Computed values

compound & symmetry & method & remark & result \\
\hline
La₄Re₆O₁₉ & No. 197 & r2SCAN & - & energy above hull 0.0 meV/atom; cohesive energy 6.43 eV/atom; states at Fermi level 0.09 per eV per atom; unenhanced Sommerfeld coefficient 5.8 mJ/(mol K²); density 8.85 g/cm³; formation energy with spin-orbit coupling -2.457 eV/atom \\
DyNi2B2 & C2/c & r2SCAN & - & energy above hull 0.0 meV/atom; states at Fermi level 0.44 per eV per atom; unenhanced Sommerfeld coefficient 5.20 mJ/(mol K²); density 8.39 g/cm³ \\
Mo2Fe6P3 & Pmmn & r2SCAN & - & energy above hull 62 meV/atom; cohesive energy 4.78 eV/atom; states at Fermi level 0.56 per eV per atom; unenhanced Sommerfeld coefficient 14.5 mJ/(mol K²); density 7.77 g/cm³ \\
Sc₃Zr₂N₅ & No. 12 & r2SCAN, harmonic, at constant volume & - & harmonic heat capacity at 298 K by r2SCAN 190 J/(mol K) \\
CaMnO(SeO₃) & No. 5 & PET-OMat, harmonic, at constant volume, on a structure that the potential relaxed and DFT didn't & - & harmonic heat capacity at 298 K by a learned potential 141.4 J/(mol K) \\
Er₃FeGe₃ & No. 63 & r2SCAN & - & energy above hull 89 meV/atom; states at Fermi level 0.53 per eV per atom; unenhanced Sommerfeld coefficient 8.68 mJ/(mol K²); density 9.01 g/cm³; net moment without 4f moments 2.55 μB per formula unit \\
non-crystalline tungsten-zirconium-titanium-silicon (61 at.% W, 13 at.% Zr, 9 at.% Ti and 17 at.% Si) & - & r2SCAN & a learned potential made the glass & states at Fermi level 0.64 per eV per atom; bare Sommerfeld coefficient 1.8 ×10⁻⁴ k_B/K per atom \\
NbRh₄Ga₅ & No. 123 & r2SCAN & - & energy above hull 25 meV/atom; cohesive energy 4.88 eV/atom; states at Fermi level 0.30 per eV per atom; unenhanced Sommerfeld coefficient 7.2 mJ/(mol K²); density 10.05 g/cm³ \\
SrMnAl₉ & No. 194 & r2SCAN & - & energy above hull 52 meV/atom; cohesive energy 3.55 eV/atom; states at Fermi level 0.38 per eV per atom; unenhanced Sommerfeld coefficient 9.8 mJ/(mol K²); density 3.19 g/cm³ \\
Si-K-O glass (cation ratio Si:K = 75:25) & - & r2SCAN+rVV10 & a learned potential made the glass; the cells have voids & vibrational entropy at 300 K 2.08 k_B per atom; zero-point energy 94.4 meV/atom \\
Ba5Mg & C2/m & r2SCAN & - & energy above hull 7 meV/atom; cohesive energy 2.00 eV/atom; states at Fermi level 0.94 per eV per atom; unenhanced Sommerfeld coefficient 13.32 mJ/(mol K²); density 3.34 g/cm³ \\
In₃Ga₃Sn & No. 176 & r2SCAN & - & energy above hull 136 meV/atom; cohesive energy 2.57 eV/atom; states at Fermi level 0.44 per eV per atom; unenhanced Sommerfeld coefficient 7.21 mJ/(mol K²); density 6.86 g/cm³; formation energy with spin-orbit coupling 0.137 eV/atom \\